{"compound": "Mg3Rh2Pd", "space_group": "Cmmm, orthorhombic", "method": "r²SCAN", "Rh 4d contribution to N(EF) in states per eV per Rh atom": 0.59, "Pd 4d contribution to N(EF) in states per eV per Pd atom": 0.18}
{"compound": "Sn21O6(OH)14Cl16", "space_group": "R32", "method": "r²SCAN", "electron density-of-states effective mass [mₑ]": 5.7, "effective conduction band density of states (300 K) [cm⁻³]": 3.4e+20, "gap to the next-higher conduction band [eV]": 0.00, "hole effective mass mh* [mₑ]": 18, "density of states effective mass of holes [mₑ]": 11, "Nv at 300 K [cm⁻³]": 8.9e+20}